| compound | symmetry | theory | result |
|---|---|---|---|
| KSrP | F-43m, no. 216 | MS2 | unit cell volume 403.8 Å³; number of atoms in the cell 12 |
| Ba2PbSnO6 | Fm-3m, no. 225 | PBEsol | unit cell volume 614.3 Å³; number of formula units Z 4; volume per atom 15.36 Å³ |
| MnFe5 | P2/m, no. 10 | MEAM (force field) | unit cell volume (Z = 1) 70.87 Å³ |
| Zr4PbC2Se | P-6m2, no. 187 | PBEsol | unit cell volume 136.6 Å³; number of atoms in the cell 8 |
| Mo2GaC MAX phase | P6_3/mmc, no. 194 | r2SCAN | unit cell volume 106.1 Å³; number of formula units Z 2 |
| BaCdSiTe4 | P4/nbm, no. 125 | r2SCAN+rVV10 | unit cell volume 526.1 Å³; number of formula units Z 2; volume per atom 37.58 Å³ |
| HP3-SiS2 | - | PET-OMAD-S (machine-learned potential) | unit cell volume 261.2 Å³; number of atoms in the cell 12; volume per atom 21.77 Å³ |
| CsVI3 | P63/mmc | r2SCAN+U+rVV10 | unit cell volume (10 atoms) 385.3 Å³ |
| InAlMgO4 | Cm, no. 8 | PBE | unit cell volume 161.2 Å³; number of formula units Z 2 |
| MgCd2Zn3S6 | P3m1, no. 156 | r2SCAN | unit cell volume 263.6 Å³; number of atoms in the cell 12; volume per atom 21.96 Å³ |
| BaPt5Pb3 | Cmcm | r2SCAN | unit cell volume 838.8 Å³; number of atoms in the cell 36; volume per atom 23.30 Å³ |
| ReMoWO9 | P3m1 | PET-MAD-S 1.6 (machine-learned potential) | unit cell volume 161.6 Å³; number of atoms in the cell 12 |
| HfC | P63/mmc | PBE | unit cell volume (Z = 2) 59.66 Å³ |
| Cd2SnGeAs4 | P-42m, no. 111 | PBEsol | unit cell volume (8 atoms) 212.8 Å³; volume per atom 26.61 Å³ |
| AlTi3Mo2N3 | P4/mmm, no. 123 | r2SCAN | unit cell volume 104.4 Å³; number of formula units Z 1 |
| CsBi4Te6 | C2/m, no. 12 | PET-OMAD-S (machine-learned potential) | unit cell volume (Z = 8) 3173 Å³; volume per atom 36.06 Å³ |
| MgGa2SiO6 | Cmcm, no. 63 | r2SCAN | unit cell volume 800.0 Å³; number of formula units Z 8 |
| TiTa2S6 | P6_3/mcm, no. 193 | r2SCAN | unit cell volume (Z = 2) 369.0 Å³; volume per atom 20.50 Å³ |
| SrAgIrGe2 | I-4m2, no. 119 | PBEsol | unit cell volume (10 atoms) 196.6 Å³ |
| TaO(AsO4) | C2/c | r2SCAN | unit cell volume 380.2 Å³; number of atoms in the cell 28; volume per atom 13.58 Å³ |
| BaAl2Se2Te2 | Cccm, no. 66 | r2SCAN+D3(BJ)-ATM | unit cell volume 904.5 Å³; number of formula units Z 4 |
| MgPdAs | I4/mmm, no. 139 | r2SCAN | unit cell volume 211.2 Å³; number of formula units Z 4 |
| LuNbAl4 | F-43m, no. 216 | optB88-vdW | unit cell volume 418.6 Å³; number of atoms in the cell 24 |
| Ag2SeO4 | Fddd, no. 70 | MACE-MPA-0 (machine-learned potential) | unit cell volume 882.4 Å³; number of atoms in the cell 56 |
| Li2TlInI4 | P2/m, no. 10 | PBEsol | unit cell volume (8 atoms) 260.0 Å³ |
| Ca3Ni6Ge2 | Im-3m, no. 229 | r2SCAN | unit cell volume (Z = 4) 695.6 Å³ |
| KTlZn2F6 | Fm-3m, no. 225 | TM | unit cell volume (40 atoms) 547.7 Å³; volume per atom 13.69 Å³ |
| NaV2O4 | C2/c, no. 15 | rev-vdW-DF2 | unit cell volume 314.2 Å³; number of atoms in the cell 28; volume per atom 11.22 Å³ |
| CuInS2 | C222, no. 21 | PBE0 | unit cell volume 515.5 Å³; number of formula units Z 6 |
| Ca(SH)2 | P-3m1 | r2SCAN | unit cell volume 98.45 Å³; number of formula units Z 1 |
| K2GaAlTe4 | I-42m, no. 121 | r2SCAN+rVV10 | unit cell volume 508.3 Å³; number of formula units Z 2 |
| hcp Mg | - | r2SCAN | unit cell volume 44.85 Å³; number of atoms in the cell 2 |